First-principles data

Crystal & Space group & System & Method & Remark & Solution enthalpy referenced to the pure solute element [eV] \\
\hline
vanadium boride V3B2 & P4/mbm & dilute Cu dopant & r²SCAN & it replaces V; with a chemical potential of -0.31 eV for the replaced atom & 1.20 \\
ZrSiSe & P4/nmm & dilute As solute & r²SCAN & it replaces Se; with a chemical potential of -1.65 eV for the replaced atom & -0.53 \\
Cr2AlC MAX phase & P63/mmc & dilute Ni solute & r²SCAN & it replaces Al; with a chemical potential of -0.51 eV for the replaced atom & 0.39 \\
L12 PtNi3 & Pm-3m & dilute Co dopant & r²SCAN & it replaces Ni; with a chemical potential of -0.05 eV for the replaced atom & -0.13 \\